First-principles data

olivine-type Mn$_2$SiS$_4$ (Pnma) / DFT (r2SCAN) / Neel temperature: 119 K / mean field temperature: 201 K / Curie Weiss temperature: -318 K / magnon bandwidth: 31 meV / fastest magnon speed: 6.8 km/s
K2TlVCl6 (P-1) / r2SCAN+U+rVV10 / Neel temperature: 2.6 K / mean field temperature: 3.4 K / Curie Weiss temperature: 0.80 K / magnon bandwidth: 1.2 meV / fastest magnon speed: 0.39 km/s / slowest magnon speed: 0.31 km/s
orthorhombic AgCrTiS$_4$ (I2$_1$2$_1$2$_1$) / DFT (r2SCAN) / Neel temperature: 59 K / mean field temperature: 114 K / Curie Weiss temperature: 65 K / magnon bandwidth: 38 meV / fastest magnon speed: 4.5 km/s / slowest magnon speed: 2.3 km/s
GdSeBr (Pmmn) / r2SCAN+rVV10 / Neel temperature: 4.2 K / mean field temperature: 11 K / Curie Weiss temperature: -21 K
orthorhombic SrCa$_2$CrF$_8$ (Pmmm) / r2SCAN+U / Neel temperature: 1.9 K / mean field temperature: 6.0 K / Curie Weiss temperature: -5.8 K / magnon bandwidth: 0.77 meV / fastest magnon speed: 0.44 km/s
Ba3Cr2ZrO9 (C2) / r2SCAN+U / Neel temperature: 60 K / mean field temperature: 116 K / Curie Weiss temperature: 23 K / magnon bandwidth: 52 meV / fastest magnon speed: 9.5 km/s / slowest magnon speed: 3.3 km/s
MgAlCrO$_4$ spinel (Imma) / r2SCAN+U / Neel temperature: 17 K / mean field temperature: 69 K / Curie Weiss temperature: -78 K
V2RhPd (P4/mmm) / DFT (r2SCAN) (remark: The state that began with all its spins parallel has lost its moments, and lies 33 meV per spin above this order in r2SCAN, which is far less than parallel spins do in the model. So its spins don't follow the model, and none of these values can be relied on) / Neel temperature: 141 K / mean field temperature: 242 K / Curie Weiss temperature: -288 K / magnon bandwidth: 182 meV
trigonal SrPtIrO$_6$ (P312) / DFT (r2SCAN) / Neel temperature: 113 K / mean field temperature: 152 K / Curie Weiss temperature: 95 K / magnon bandwidth: 37 meV / fastest magnon speed: 6.1 km/s / slowest magnon speed: 4.0 km/s